* luzonite-type InGa3P4 (P-43m), interstitial Ga: r2SCAN with HSE06 band edges (remark: further charges may be stable) (2+/3+) charge transition level above the VBM 0.41 eV, (2+/3+) charge transition level below the CBM 1.64 eV, (+/2+) charge transition level above the VBM 0.44 eV, (+/2+) charge transition level below the CBM 1.60 eV, (0/+) charge transition level above the VBM 2.03 eV, (0/+) charge transition level below the CBM 0.02 eV
* Tm2PrTl3Se6 (C2/m): r2SCAN+rVV10 m_e* 0.79 m_e
* In3Au3Cu2Pd (P-62m): DFT-r2SCAN ħω_p 6.51 eV, root-mean-square Fermi velocity 8.93 ×10⁵ m/s, ρ_0 × λ 11.4 ×10⁻¹⁶ Ω m², smallest principal plasma frequency 6.41 eV, maximum Drude plasma frequency 6.70 eV, ρ × λ (best axis) 9.60 ×10⁻¹⁶ Ω m²
* HgLiCsBr4 (P2_1/m): r2SCAN+rVV10 m_e* 0.60 m_e